Calculated properties

1. HfSnO₄ (P2/c, No. 13), bands: hse06, direction: fastest, kelvin: 300, field: 300, length: 50: ensemble Monte Carlo (on r2SCAN's valleys corrected by HSE06) longitudinal electron mobility (∥ E, Monte Carlo) 150 cm2/V·s
2. BeSiS₃ (C222₁, No. 20), bands: r2scan, direction: fastest, kelvin: 300, field: 20, length: 50: Monte Carlo on r2SCAN's valleys longitudinal electron mobility (∥ E, Monte Carlo) 300 cm2/V·s